Simulation summary

Task: estimate the DFT-r2SCAN result for Ag1 Na1 O4 Rh2 in P2/m.
Answer: net moment 0.00 μB/atom

Task: estimate the DFT-r2SCAN result for Cu4 Pd1 Sc1 in F-43m.
Answer: net moment 0.00 μB/atom

Task: estimate the DFT-r2SCAN result for Ir1 Os2 Sc2 W3 in P4/mmm.
Answer: net moment 0.00 μB/atom

Task: estimate the r2SCAN+rVV10 result for Cs2 Ge2 Hg3 S8 in P-1.
Answer: net moment 0.00 μB/atom

Q: What does r2SCAN+rVV10 give for N1 Ta1 in P-62m?
A: The net moment is 0.00 μB/atom.

Q: What does DFT-r2SCAN give for La2NiN in Cmcm?
A: The net moment is 0.00 μB/atom.

Q: What does DFT-r2SCAN give for Ag2 Cu1 K1 O4 in P4/mmm?
A: The net moment is 0.00 μB/atom.

Task: estimate the HSE06+D3 result for InAlI4 in C2/m.
Answer: net moment 0.00 μB/atom

Task: estimate the DFT-r2SCAN result for Ca2 I1 Pd1 Si1 in R3m.
Answer: net moment 0.00 μB/atom

Task: estimate the r2SCAN+rVV10 result for Ba1 Li1 Po3 in Cmcm.
Answer: net moment 0.00 μB/atom

Q: What does DFT-r2SCAN give for Al1 Hf1 Pt1 in Pnma?
A: The net moment is 0.00 μB/atom.

Task: estimate the DFT-r2SCAN result for Cu4 K1 Rb1 Si2 in P3m1.
Answer: net moment 0.00 μB/atom

Q: What does DFT-PBE give for Hf1 Sc1 Ti1 in P-6m2?
A: The net moment is 0.00 μB/atom.

Task: estimate the TPSS result for HfNi2Al in Fm-3m (on the lattice of HfPd2Al).
Answer: net moment 0.00 μB/atom

Task: estimate the DFT-r2SCAN result for Mn1 Na1 Ni1 O4 in P21/m.
Answer: net moment 0.29 μB/atom

Task: estimate the DFT-r2SCAN result for Ca3 Mg3 Sb4 in R3m.
Answer: net moment 0.00 μB/atom